| Compound | Space group | Method | Result |
|---|---|---|---|
| Co5Ni5Pt2 | C2/m, monoclinic | DFT (r2SCAN) | per-atom electron population of the occupied Co(3d) states 7.7; EF-referenced center of mass of the occupied Co 3d partial DOS -2.95 eV; per-atom electron population of the occupied Ni(3d) states 8.8; EF-referenced center of mass of the occupied Ni 3d partial DOS -2.24 eV; per-atom electron population of the occupied Pt(5d) states 9.0; EF-referenced center of mass of the occupied Pt 5d partial DOS -4.08 eV |
| Sr2Mg12Ag7 | P-6, hexagonal | DFT (r2SCAN) | per-atom electron population of the occupied Ag(4d) states 9.9; EF-referenced center of mass of the occupied Ag 4d partial DOS -5.34 eV |
| LiEu4(CN2)3I3 | P63/mmc, hexagonal | DFT (r2SCAN) | per-atom electron population of the occupied Eu(5d) states 0.9; occupied Eu 5d band centre relative to the VBM -5.98 eV; per-atom electron population of the occupied Eu(4f) states 6.9; occupied Eu 4f band centre relative to the VBM -0.42 eV; per-atom electron population of the occupied C(2p) states 1.9; occupied C 2p band centre relative to the VBM -7.67 eV |
| BiScO3 | R-3, rhombohedral | DFT (r2SCAN) | per-atom electron population of the occupied O(2p) states 5.0; occupied O 2p band centre relative to the VBM -2.75 eV |
| TaV2Mo8 | C2/m | DFT (r2SCAN) | per-atom electron population of the occupied Ta(5d) states 3.9; EF-referenced center of mass of the occupied Ta 5d partial DOS -2.44 eV; per-atom electron population of the occupied V(3d) states 3.8; EF-referenced center of mass of the occupied V 3d partial DOS -1.70 eV; per-atom electron population of the occupied Mo(4d) states 5.2; EF-referenced center of mass of the occupied Mo 4d partial DOS -2.64 eV |
| NbPt8Al2 | C2/m, monoclinic | DFT (r2SCAN) | per-atom electron population of the occupied Nb(4d) states 4.0; EF-referenced center of mass of the occupied Nb 4d partial DOS -3.44 eV; per-atom electron population of the occupied Pt(5d) states 9.0; EF-referenced center of mass of the occupied Pt 5d partial DOS -3.56 eV; per-atom electron population of the occupied Al(3p) states 2.2; EF-referenced center of mass of the occupied Al 3p partial DOS -4.81 eV |
| Bi2V3(PO4)6 | P1, triclinic | r²SCAN+U | per-atom electron population of the occupied Bi(6s) states 1.9; occupied Bi 6s band centre relative to the VBM -9.16 eV; per-atom electron population of the occupied Bi(6p) states 1.2; occupied Bi 6p band centre relative to the VBM -5.35 eV; per-atom electron population of the occupied V(3d) states 2.9; occupied V 3d band centre relative to the VBM -3.83 eV |
| Fe2Al9Si4O24 | C2/m | r²SCAN+U | per-atom electron population of the occupied O(2p) states 5.2; occupied O 2p band centre relative to the VBM -5.10 eV |
| MgZn2MnO4 | I-42m, tetragonal | r²SCAN+U | per-atom electron population of the occupied Zn(3d) states 9.9; occupied Zn 3d band centre relative to the VBM -5.09 eV; per-atom electron population of the occupied Mn(3d) states 5.2; occupied Mn 3d band centre relative to the VBM -2.07 eV; per-atom electron population of the occupied O(2p) states 5.4; occupied O 2p band centre relative to the VBM -3.27 eV |
| Sr2Ag2Zn3 | C2/m | DFT (r2SCAN) | per-atom electron population of the occupied Ag(4d) states 9.9; EF-referenced center of mass of the occupied Ag 4d partial DOS -5.08 eV; per-atom electron population of the occupied Zn(3d) states 10; EF-referenced center of mass of the occupied Zn 3d partial DOS -7.51 eV |
| Sc4Pt3Ge | R-3m, rhombohedral | DFT (r2SCAN) | per-atom electron population of the occupied Sc(3d) states 1.8; EF-referenced center of mass of the occupied Sc 3d partial DOS -2.92 eV; per-atom electron population of the occupied Pt(5d) states 9.0; EF-referenced center of mass of the occupied Pt 5d partial DOS -3.81 eV; per-atom electron population of the occupied Ge(4s) states 1.5; EF-referenced center of mass of the occupied Ge 4s partial DOS -9.04 eV |
| La5SiTe4 | I4/m, tetragonal | r²SCAN+rVV10 | per-atom electron population of the occupied La(5d) states 2.1; per-atom electron population of the occupied La(4f) states 0.2; EF-referenced center of mass of the occupied La 4f partial DOS -2.08 eV; per-atom electron population of the occupied Si(3p) states 3.0; EF-referenced center of mass of the occupied Si 3p partial DOS -1.60 eV; per-atom electron population of the occupied Te(5s) states 1.6 |
| K2PbCdF6 | P21/c | DFT (r2SCAN) | per-atom electron population of the occupied K(3p) states 6.0; occupied K 3p band centre relative to the VBM -11.44 eV; per-atom electron population of the occupied Pb(6s) states 1.9; occupied Pb 6s band centre relative to the VBM -4.76 eV; per-atom electron population of the occupied Pb(6p) states 0.7; occupied Pb 6p band centre relative to the VBM -3.46 eV |
| Pd2Pt3Cu | C2/c, monoclinic | DFT (r2SCAN) | per-atom electron population of the occupied Pd(4d) states 9.3; EF-referenced center of mass of the occupied Pd 4d partial DOS -2.84 eV; per-atom electron population of the occupied Pt(5d) states 9.0; EF-referenced center of mass of the occupied Pt 5d partial DOS -3.25 eV; per-atom electron population of the occupied Cu(3d) states 9.8; EF-referenced center of mass of the occupied Cu 3d partial DOS -2.05 eV |
| ScMnPd14 | P4/mmm | DFT (r2SCAN) | per-atom electron population of the occupied Sc(3d) states 1.7; EF-referenced center of mass of the occupied Sc 3d partial DOS -2.79 eV; per-atom electron population of the occupied Mn(3d) states 5.4; EF-referenced center of mass of the occupied Mn 3d partial DOS -2.94 eV; per-atom electron population of the occupied Pd(4d) states 9.3; EF-referenced center of mass of the occupied Pd 4d partial DOS -2.57 eV |
| Sc6CuIn2 | P-62m, hexagonal | DFT (r2SCAN) | per-atom electron population of the occupied Sc(3d) states 1.8; EF-referenced center of mass of the occupied Sc 3d partial DOS -1.23 eV; per-atom electron population of the occupied Cu(3d) states 9.6; EF-referenced center of mass of the occupied Cu 3d partial DOS -3.59 eV; per-atom electron population of the occupied In(5s) states 1.3; EF-referenced center of mass of the occupied In 5s partial DOS -5.76 eV |
| TiZn5 | Immm, orthorhombic | DFT (r2SCAN) | per-atom electron population of the occupied Ti(3d) states 3.4; EF-referenced center of mass of the occupied Ti 3d partial DOS -1.22 eV; per-atom electron population of the occupied Zn(3d) states 10; EF-referenced center of mass of the occupied Zn 3d partial DOS -7.46 eV |
| Ca3AsBr3 | Pm-3m | r²SCAN+rVV10 | per-atom electron population of the occupied As(4s) states 1.8; occupied As 4s band centre relative to the VBM -9.09 eV; per-atom electron population of the occupied As(4p) states 5.1; occupied As 4p band centre relative to the VBM -0.87 eV; per-atom electron population of the occupied Br(4p) states 5.7; occupied Br 4p band centre relative to the VBM -4.02 eV |
| BaNiPdO4 | Imma, orthorhombic | r²SCAN+U | per-atom electron population of the occupied Ba(5p) states 5.7; occupied Ba 5p band centre relative to the VBM -11.16 eV; per-atom electron population of the occupied Ni(3d) states 8.2; occupied Ni 3d band centre relative to the VBM -3.32 eV; per-atom electron population of the occupied Pd(4d) states 7.9; occupied Pd 4d band centre relative to the VBM -4.13 eV |
| KLa5Te8 | I-4, tetragonal | r²SCAN+rVV10 | per-atom electron population of the occupied K(3p) states 6.0; occupied K 3p band centre relative to the VBM -13.44 eV; per-atom electron population of the occupied La(5d) states 1.9; per-atom electron population of the occupied La(4f) states 0.2; occupied La 4f band centre relative to the VBM -1.10 eV; per-atom electron population of the occupied Te(5s) states 1.7 |
| HgCdAsBr | Pmma, orthorhombic | r²SCAN+rVV10 | per-atom electron population of the occupied Hg(5d) states 9.9; occupied Hg 5d band centre relative to the VBM -6.13 eV; per-atom electron population of the occupied Cd(4d) states 10; occupied Cd 4d band centre relative to the VBM -8.00 eV; per-atom electron population of the occupied As(4s) states 1.8; occupied As 4s band centre relative to the VBM -10.10 eV |
| Y3C2Bi | P63/mmc, hexagonal | DFT (r2SCAN) | per-atom electron population of the occupied Y(4d) states 1.9; per-atom electron population of the occupied C(2p) states 3.4; EF-referenced center of mass of the occupied C 2p partial DOS -0.82 eV; per-atom electron population of the occupied Bi(6s) states 1.8; EF-referenced center of mass of the occupied Bi 6s partial DOS -10.63 eV; per-atom electron population of the occupied Bi(6p) states 3.4 |
| NbMo2Si6 | C222, orthorhombic | DFT (r2SCAN) | per-atom electron population of the occupied Nb(4d) states 4.8; EF-referenced center of mass of the occupied Nb 4d partial DOS -3.09 eV; per-atom electron population of the occupied Mo(4d) states 5.7; EF-referenced center of mass of the occupied Mo 4d partial DOS -3.16 eV; per-atom electron population of the occupied Si(3p) states 2.6; EF-referenced center of mass of the occupied Si 3p partial DOS -4.83 eV |
| CuZrNS | R-3m, rhombohedral | DFT (r2SCAN) | per-atom electron population of the occupied Cu(3d) states 9.8; occupied Cu 3d band centre relative to the VBM -2.20 eV; per-atom electron population of the occupied Zr(4d) states 2.1; occupied Zr 4d band centre relative to the VBM -4.15 eV; per-atom electron population of the occupied N(2p) states 4.1; occupied N 2p band centre relative to the VBM -3.67 eV |